Computed values

Formula & Symmetry & Theory & Least plasma energy over polarisations [eV] & Ratio of the second-greatest to the greatest of the three principal plasma energies & Share of sunlight that a flat surface absorbs [%] & Transmittance of daylight through a film 10 nm thick [%] & Plasmonic quality −ε1/ε2 at 633 nm & Reflectance at 633 nm [%] \\
\hline
TaKO$_{2}$F & No. 152 & r2SCAN & 3.60 & 1 & 40 & 89 & 1.66 & 62 \\